In3GaN4 (space group R3m) by DFT (r2SCAN) -> cell volume (hexagonal axes) 349.0 Å³, number of atoms in the cell 24
Cu2HgIn2S5 (space group Cm) by DFT (PBEsol) -> cell volume (Z = 2) 432.4 Å³, volume per atom 21.62 Å³
Cu2ZnGeSe2S2 (space group Pmn21) by r2SCAN+rVV10 -> cell volume (16 atoms) 317.6 Å³
Mn6Te5S (space group R3) by PET-OMat-S (machine-learned potential) (remark: doubtful: it relaxed to a cell whose proportions differ from the given one's by over 8%) -> cell volume (hexagonal axes, Z = 3) 795.8 Å³, volume per atom 22.10 Å³
CrTi2ZrN4 (space group R3m) by DFT (r2SCAN) -> cell volume (hexagonal axes) 239.5 Å³, number of formula units Z 3
BaMg2Sb2 (space group P-3m1) by MACE-MPA-0 (machine-learned potential) -> cell volume 163.5 Å³, number of atoms in the cell 5
PbBiO2F (space group P4/nmm) by DFT (r2SCAN) -> cell volume (Z = 2) 183.9 Å³
Rb5Au3 (space group P3m1) by RPBE -> cell volume (Z = 1) 442.0 Å³, volume per atom 55.25 Å³
Sc4Zr2Ni2In (space group Immm) by DFT (PBE) -> cell volume (36 atoms) 736.2 Å³
MoO3 (space group P6/mmm) by DFT (PBEsol) -> cell volume 42.09 Å³, number of formula units Z 1, volume per atom 10.52 Å³
MgScNO (space group P4/mmm) by DFT (r2SCAN) -> cell volume (Z = 1) 42.41 Å³, volume per atom 10.60 Å³
Ni5Pt (space group Cmmm) by DFT (r2SCAN) -> cell volume 137.2 Å³, number of formula units Z 2, volume per atom 11.43 Å³
Ra5Mn2O9 (space group Imm2) by r2SCAN+U -> cell volume 552.3 Å³, number of atoms in the cell 32, volume per atom 17.26 Å³
MgV2S3 (space group R-3c) by DFT (PBEsol) -> cell volume (hexagonal axes) 545.0 Å³, number of atoms in the cell 36, volume per atom 15.14 Å³
NaLiInGaS4 (space group C2) by optB88-vdW -> cell volume 385.9 Å³, number of atoms in the cell 16
NiTe (space group R3m) by DFT (PBEsol) -> cell volume (hexagonal axes, Z = 9) 332.6 Å³